Q: What does DFT-r2SCAN give for Rh6MnCr in P4/mmm?
A: The unit cell volume is 109.2 Å³ and the number of atoms in the cell is 8.

Q: What does DFT-HSE06 give for BeZnPb2Sb2As2 in P1?
A: The volume of the conventional unit cell is 222.4 Å³ and the number of formula units Z is 1.

Q: What does PET-OMat-S (machine-learned potential) give for SrSi6N8 in Imm2?
A: The cell volume V (30 atoms) is 360.3 Å³.

Task: estimate the DFT-PBEsol result for Ni4GeSi3 in Pm.
Answer: unit cell volume 97.06 Å³ and number of formula units Z 1

Q: What does r2SCAN+D3(BJ) give for BAsH5Br in Cmc2_1?
A: The conventional cell volume is 467.3 Å³ and the number of atoms in the cell is 32.

Task: estimate the DFT (LDA) result for AlGaIn2P4 in Pmm2.
Answer: unit cell volume 177.9 Å³, number of formula units Z 1 and volume per atom 22.24 Å³

Q: What does DFT (LDA) give for Cr3MnTe4 in P-42m?
A: The volume of the conventional unit cell (8 atoms) is 186.1 Å³.

Task: estimate the r2SCAN+U result for Al3MoO6 in Pna21.
Answer: cell volume 394.0 Å³ and number of formula units Z 4

Q: What does optB86b-vdW give for RuC2O2F2 in Cmce?
A: The volume of the conventional unit cell is 450.0 Å³ and the number of atoms in the cell is 28.

Task: estimate the DFT (LDA) result for NbCsB2O6 in Pmn2_1.
Answer: cell volume V (20 atoms) 281.4 Å³ and volume per atom 14.07 Å³

Task: estimate the DFT-PBEsol result for A15 Mo3Sn in Pm-3n.
Answer: volume of the unit cell (8 atoms) 129.8 Å³

Q: What does DFT-PBE give for InGaAlAs3 in Imm2?
A: The unit cell volume is 306.1 Å³ and the number of formula units Z is 2.

Q: What does DFT-r2SCAN give for Y2SiTe in C2/m?
A: The unit cell volume (Z = 2) is 218.1 Å³.

Task: estimate the vdW-DF-cx result for LiBiO3 in R-3.
Answer: unit cell volume (hexagonal axes, Z = 6) 384.7 Å³ and volume per atom 12.82 Å³

Task: estimate the PBE0 result for SrHI3O9 in P2_1/c.
Answer: cell volume 864.1 Å³, number of formula units Z 4 and volume per atom 15.43 Å³

Q: What does r2SCAN+rVV10 give for CaSrSe2 in P4/mmm?
A: The volume of the unit cell (4 atoms) is 112.9 Å³.